DFT results

SrCaAgZn (Amm2) by r2SCAN -> ε_2 at 3 eV excluding the intraband (Drude) term 3.8, ε_2 at 5 eV excluding the intraband (Drude) term 2.2
La3YSb2 (#71) by r2SCAN+rVV10 -> ε_2 at 3 eV excluding the intraband (Drude) term 9.6, ε_2 at 5 eV excluding the intraband (Drude) term 8.6